Calculated properties

r2SCAN+U run on FeVAsO6 [P42nm] finished: field gradient Vzz (As) = 1.13 ×10²¹ V/m², field gradient's asymmetry (As) = 0.09, quadrupole coupling size (As) = 8.51 MHz, highest NQR line (As) = 4.26 MHz
r2SCAN meta-GGA run on Mg2CuZn3 [R-3m] finished: field gradient Vzz (Mg) = 0.09 ×10²¹ V/m², field gradient's asymmetry (Mg) = 0.00, quadrupole coupling size (Mg) = 0.433 MHz, highest NQR line (Mg) = 0.130 MHz, field gradient Vzz (Cu) = -1.59 ×10²¹ V/m², field gradient's asymmetry (Cu) = 0.00
r2SCAN meta-GGA run on CaY₂Au₃In₃ [Amm2, orthorhombic] finished: field gradient Vzz (Ca) = -1.20 ×10²¹ V/m², field gradient's asymmetry (Ca) = 0.59, quadrupole coupling size (Ca) = 1.18 MHz, highest NQR line (Ca) = 0.243 MHz, field gradient Vzz (Y) = 2.63 ×10²¹ V/m², field gradient's asymmetry (Y) = 0.54
r2SCAN meta-GGA run on RhAs2 [Pnnm] finished: field gradient Vzz (Rh) = 7.42 ×10²¹ V/m², field gradient's asymmetry (Rh) = 0.60, field gradient Vzz (As) = -13.3 ×10²¹ V/m², field gradient's asymmetry (As) = 0.29, quadrupole coupling size (As) = 100 MHz, highest NQR line (As) = 50.8 MHz
r2SCAN+rVV10 run on K₃Tl₃CaI₈ [R-3m, rhombohedral] finished: field gradient Vzz (K) = 0.50 ×10²¹ V/m², field gradient's asymmetry (K) = 0.51, quadrupole coupling size (K) = 0.731 MHz, highest NQR line (K) = 0.381 MHz, field gradient Vzz (Tl) = 3.17 ×10²¹ V/m², field gradient's asymmetry (Tl) = 0.69
r2SCAN meta-GGA run on Ti₂WAl [P4/mmm, tetragonal] finished: field gradient Vzz (Al) = -1.25 ×10²¹ V/m², field gradient's asymmetry (Al) = 0.00, quadrupole coupling size (Al) = 4.44 MHz, highest NQR line (Al) = 1.33 MHz
r2SCAN meta-GGA run on Ba₃CaIr₂O₉ [P-3m1, trigonal] finished: field gradient Vzz (Ca) = -0.74 ×10²¹ V/m², field gradient's asymmetry (Ca) = 0.00, quadrupole coupling size (Ca) = 0.732 MHz, highest NQR line (Ca) = 0.157 MHz
r2SCAN+rVV10 run on La₄PS₃ [I4/mmm, tetragonal] finished: field gradient Vzz (P) = -0.54 ×10²¹ V/m², field gradient's asymmetry (P) = 0.00